Calculated properties

formula & symmetry & theory & result \\
\hline
tetragonal Nd4SbTe3 & I4/mmm & DFT (r2SCAN) & volume of the unit cell 517.9 Å³; number of formula units Z 2; volume per atom 32.37 Å³ \\
monoclinic AlNi2P & P2_1/c & DFT (r2SCAN) & volume of the unit cell 195.1 Å³; number of formula units Z 4 \\
tetragonal ordered In0.5Al0.5Au & P4/mmm & AM05 & volume of the unit cell (4 atoms) 73.26 Å³ \\
Fe3P & I-4 & r2SCAN0 & unit cell volume (32 atoms) 411.8 Å³ \\
CsAuF4 & P4/mmm & SevenNet-0 (machine-learned potential) & volume of the conventional unit cell (Z = 1) 127.8 Å³; volume per atom 21.30 Å³ \\
tetragonal AsCa4ClSe2 & I4/mmm & BLYP & unit cell volume (16 atoms) 441.2 Å³ \\
tetragonal AlN2Ti & I-42d & DFT (PBEsol) & cell volume 179.5 Å³; number of formula units Z 4; volume per atom 11.22 Å³ \\
hexagonal BiBrSe & P6_3mc & r2SCAN+D3(BJ) & unit-cell volume 190.1 Å³; number of formula units Z 2 \\
trigonal Cu2Sb2Sr & P-3m1 & DFT (PBEsol) & unit-cell volume 119.2 Å³; number of formula units Z 1 \\
rhombohedral AsCdGaS & R3m & DFT (PBEsol) & cell volume V (hexagonal axes) 282.8 Å³; number of atoms in the cell 12; volume per atom 23.57 Å³ \\
pyrochlore O3PbTi & - & r2SCAN+U & unit-cell volume (80 atoms) 1080 Å³ \\
CrPt7 & I4/mmm & DFT (PBEsol) & volume of the conventional unit cell 234.8 Å³; number of formula units Z 2 \\
orthorhombic H6I2N2Ni & Imm2 & r2SCAN+rVV10 & unit-cell volume 347.8 Å³; number of atoms in the cell 22 \\
tetragonal Ag2CaP2 & I4/mmm & DFT (r2SCAN) & unit cell volume 190.9 Å³; number of formula units Z 2 \\
monoclinic Ge4Si7Sn & Cm & DFT (r2SCAN) & unit cell volume (Z = 2) 528.5 Å³; volume per atom 22.02 Å³ \\
orthorhombic Br2Xe & Pmma & r2SCAN+rVV10 & cell volume V (Z = 2) 259.4 Å³ \\
monoclinic Cd5HgSe2Te4 & C2 & Stillinger-Weber (force field) & cell volume V (Z = 2) 763.5 Å³; volume per atom 31.81 Å³ \\
chalcopyrite AgInSe2 & - & vdW-DF-cx & cell volume 442.6 Å³; number of atoms in the cell 16; volume per atom 27.66 Å³ \\
monoclinic ordered Hf0.5Ti0.5O2 & P2_1 & SevenNet-0 (machine-learned potential) & volume of the conventional unit cell (12 atoms) 129.6 Å³ \\
Pb2AlNbO6 & Fm-3m & DFT (r2SCAN) & conventional cell volume (40 atoms) 482.9 Å³ \\
ErCu4Cd & F-43m & DFT (r2SCAN) & unit cell volume 359.3 Å³; number of formula units Z 4 \\
rhombohedral LaO3Y & R-3 & hybrid DFT (HSE06) & volume of the conventional unit cell (hexagonal axes, 30 atoms) 478.9 Å³ \\
TiRhCu2 & I4/mmm & hybrid DFT (HSE06) & unit cell volume 104.5 Å³; number of atoms in the cell 8; volume per atom 13.07 Å³ \\
rhombohedral AgRhS2 & R3m & SevenNet-l3i5 (machine-learned potential) & conventional cell volume (hexagonal axes) 226.7 Å³; number of atoms in the cell 12 \\